{"compound": "Rb3SiH7", "space_group": "P4/mbm", "method": "DFT-PBEsol", "conventional cell volume (22 atoms) [Å³]": 334.3, "volume per atom [Å³]": 15.19}
{"compound": "La4ScTe5", "space_group": "R-3m", "method": "DFT (r2SCAN)", "unit cell volume (hexagonal axes, Z = 3) [Å³]": 970.8}
{"compound": "intermetallic TaFe4Hg", "space_group": "F-43m", "method": "hybrid DFT (HSE06)", "conventional cell volume [Å³]": 350.6, "number of formula units Z": 4}
{"compound": "hafnium carbide Hf2C", "space_group": "P-3m1", "method": "AM05", "unit cell volume [Å³]": 48.31, "number of formula units Z": 1}
{"compound": "intermetallic MgLa3Ru", "space_group": "Pm-3m", "method": "r2SCAN-L", "cell volume [Å³]": 171.2, "number of atoms in the cell": 5, "volume per atom [Å³]": 34.24}
{"compound": "PbS2", "space_group": "Fd-3m", "method": "optPBE-vdW", "volume of the unit cell (48 atoms) [Å³]": 1308}
{"compound": "silver lead gold oxide AgPbAuO2", "space_group": "C2/c", "method": "r2SCAN+rVV10", "unit-cell volume (20 atoms) [Å³]": 346.4, "volume per atom [Å³]": 17.32}
{"compound": "beta-tin-type InSb", "method": "PET-OMat-S (machine-learned potential)", "volume of the conventional unit cell (4 atoms) [Å³]": 113.1}
{"compound": "intermetallic NbCu3", "space_group": "P4/nmm", "method": "hybrid DFT (HSE06)", "conventional cell volume (Z = 2) [Å³]": 108.3}
{"compound": "hafnium tantalum vanadium sulfide Hf2TaVS8", "space_group": "P3m1", "method": "rVV10", "unit-cell volume (Z = 1) [Å³]": 250.3, "volume per atom [Å³]": 20.86}
{"compound": "intermetallic CsK3", "space_group": "Fm-3m", "method": "DFT (r2SCAN)", "unit cell volume [Å³]": 1376, "number of formula units Z": 4, "volume per atom [Å³]": 86.03}
{"compound": "AuBrCl2", "space_group": "C222_1", "method": "rev-vdW-DF2", "unit cell volume (16 atoms) [Å³]": 443.7}
{"compound": "NiMnSe2S2", "space_group": "Cm", "method": "rev-vdW-DF2", "cell volume V [Å³]": 209.6, "number of formula units Z": 2}
{"compound": "zinc blende MgSe", "method": "RPBE", "cell volume V (8 atoms) [Å³]": 225.9}
{"compound": "intermetallic Mg2CoAl", "space_group": "P6_3/mmc", "method": "PET-OMat-S (machine-learned potential)", "cell volume (8 atoms) [Å³]": 134.6}
{"compound": "Co6Hf3B3SiGe2", "space_group": "Fmm2", "method": "DFT (r2SCAN)", "volume of the conventional unit cell (60 atoms) [Å³]": 710.4}
{"compound": "HoMn6GaGe5", "space_group": "Cmm2", "method": "DFT (r2SCAN)", "unit cell volume [Å³]": 400.4, "number of atoms in the cell": 26}
{"compound": "PtSrAs2O5", "space_group": "Pnma", "method": "r2SCAN+rVV10", "unit cell volume [Å³]": 540.7, "number of formula units Z": 4}
{"compound": "intermetallic BaY3Ru", "space_group": "Pmma", "method": "DFT (r2SCAN)", "unit cell volume [Å³]": 337.2, "number of atoms in the cell": 10, "volume per atom [Å³]": 33.72}
{"compound": "intermetallic TaFe3", "space_group": "P6_3/mmc", "method": "DFT (r2SCAN)", "unit cell volume (8 atoms) [Å³]": 104.0}
{"compound": "barium aluminum oxide BaAl2O4", "space_group": "Ama2", "method": "AM05", "unit cell volume [Å³]": 415.7, "number of atoms in the cell": 28, "volume per atom [Å³]": 14.85}
{"compound": "intermetallic Dy4Ni2Hg5", "space_group": "P2/m", "method": "r2SCAN+rVV10", "volume of the unit cell (Z = 1) [Å³]": 240.4}
{"compound": "lead tin oxide PbSn2O3", "space_group": "P2_1/m", "method": "rev-vdW-DF2", "conventional cell volume [Å³]": 226.0, "number of atoms in the cell": 12}
{"compound": "FrCsPb2F6", "space_group": "Fm-3m", "method": "DFT (r2SCAN)", "cell volume [Å³]": 909.2, "number of atoms in the cell": 40}
{"compound": "intermetallic IrCu2", "space_group": "C2/m", "method": "optB88-vdW", "volume of the conventional unit cell (Z = 4) [Å³]": 156.0}
{"compound": "CaCoTiP3O12", "space_group": "R3c", "method": "r2SCAN+U", "volume of the unit cell (hexagonal axes) [Å³]": 1373, "number of formula units Z": 6, "volume per atom [Å³]": 12.71}
{"compound": "phi-AgIn2", "space_group": "I4/mcm", "method": "PET-OMat-S (machine-learned potential)", "unit-cell volume [Å³]": 280.6, "number of formula units Z": 4}
{"compound": "lead mercury hydride Pb2HgH6", "space_group": "I4/mmm", "method": "DFT-PBEsol", "unit cell volume (18 atoms) [Å³]": 216.2}
{"compound": "cerium tantalum niobium sulfide Ce2Ta3Nb3S12", "space_group": "R32", "method": "DFT (r2SCAN)", "unit cell volume (hexagonal axes) [Å³]": 1270, "number of formula units Z": 3}
{"compound": "In4As3P", "space_group": "P-43m", "method": "PET-OMAD-S (machine-learned potential)", "cell volume V [Å³]": 220.2, "number of formula units Z": 1}
{"compound": "Mo2Nb2CN2", "space_group": "Imm2", "method": "r2SCAN+SOC", "volume of the conventional unit cell [Å³]": 161.5, "number of atoms in the cell": 14, "volume per atom [Å³]": 11.54}
{"compound": "intermetallic Mg3Al2Cd2", "space_group": "Cm", "method": "PET-OMat-S (machine-learned potential)", "volume of the unit cell (14 atoms) [Å³]": 289.9}